DFT results

Task: estimate the r2SCAN result for orthorhombic barium fluoride in Pnma.
Answer: E above hull 20 meV atom⁻¹, cohesive energy 5.43 eV atom⁻¹ and density 5.43 g/cm^3
In the lab, it shows a density of 5.409 g/cm³ (orthorhombic). In the lab, BaF2 (Fm-3m) shows a cohesive energy of 367.4 kcal/mol.

Q: What does r2SCAN give for Na3Pu3TeS8 in R-3m?
A: The E above hull is 30 meV atom⁻¹, the cohesive energy is 4.13 eV atom⁻¹, the density is 5.23 g/cm^3 and the formation energy per atom including spin-orbit coupling is -1.524 eV atom⁻¹.

Task: estimate the r²SCAN+U result for CaLaCrSnO6 in Pc.
Answer: E above hull 33 meV atom⁻¹, density 6.06 g/cm^3 and formation energy per atom including spin-orbit coupling -2.859 eV atom⁻¹

Q: What does r2SCAN give for Rb2AuGaH6 in Cm?
A: The E above hull is 32 meV atom⁻¹, the cohesive energy is 2.43 eV atom⁻¹, the density is 4.05 g/cm^3 and the formation energy per atom including spin-orbit coupling is -0.248 eV atom⁻¹.

Q: What does r2SCAN give for Cs4CaMg3F12 in R-3m?
A: The E above hull is 0.0 meV atom⁻¹, the cohesive energy is 4.60 eV atom⁻¹ and the density is 4.32 g/cm^3.

Task: estimate the r2SCAN result for mercury indium sulfide thiospinel.
Answer: E above hull 0.0 meV atom⁻¹, cohesive energy 3.08 eV atom⁻¹, density 5.66 g/cm^3 and formation energy per atom including spin-orbit coupling -0.646 eV atom⁻¹
Experimentally, it has a density of 5.815 g/cm³ (spinel, calculated from lattice parameter, X-ray density).

Q: What does r²SCAN+U give for BiMnPaO6 in P312?
A: The E above hull is 195 meV atom⁻¹, the density is 8.22 g/cm^3 and the formation energy per atom including spin-orbit coupling is -2.335 eV atom⁻¹.

Q: What does r²SCAN+rVV10 give for K2GeTe5 in I4/mcm?
A: The E above hull is 0.0 meV atom⁻¹, the cohesive energy is 2.89 eV atom⁻¹, the density is 4.90 g/cm^3 and the formation energy per atom including spin-orbit coupling is -0.580 eV atom⁻¹.